Simulation summary

1. tetragonal ordered Mg0.2Cd0.4Zn0.4Te in I-4m2, no. 119: r2SCAN meta-GGA lowest zone-center optical phonon frequency (negative if imaginary) 31.60 cm⁻¹
2. hexagonal CCrGaNb in P-6m2, no. 187: r2SCAN meta-GGA shear modulus G 88.7 GPa, Young's modulus of elasticity 227 GPa, negative ratio of transverse to axial strain 0.28, calculated density 7.17 g cm⁻³, inverse volume compressibility 172 GPa, universal elastic anisotropy index 0.16
3. rhombohedral AgCN in R3m, no. 160: r2SCAN meta-GGA powder SHG coefficient 1.08 pm/V, largest second-harmonic generation d coefficient for all-parallel polarisations 1.46 pm/V, Miller δ 0.061 pm/V
4. CuZnAs in P63mc, (11-20) surface, 4.1 Å film: r2SCAN meta-GGA mean NN distance 2.371 Å, vertical distance between the film's topmost and bottommost nuclei 3.109 Å, shortest interatomic distance 2.369 Å
5. orthorhombic Ga2PdPt2ZnZr3 in Amm2, no. 38: r2SCAN meta-GGA imaginary part of the interband dielectric function at 3 eV 15, imaginary part of the interband dielectric function at 5 eV 11
6. AgHg2InSe4 in I-42m, -1% biaxial strain in the (001) plane: SCAN+rVV10 strain-induced change in total energy 0.731 meV atom⁻¹, average in-plane stress (tensile positive) -0.385 GPa
7. TaZn2Ga in P4/mmm: r2SCAN meta-GGA ΔEf -0.2 eV atom⁻¹
8. Ca5Te4Se in Immm: r²SCAN+rVV10 DOS effective mass md* of the conduction band 0.95 m_0, Nc at 300 K 2.3e+19 per cm³, CB1–CB2 separation 0.06 eV, hole effective mass 0.50 m_0, mh* (DOS) 0.53 m_0, 300 K effective density of valence-band states NV 9.8e+18 per cm³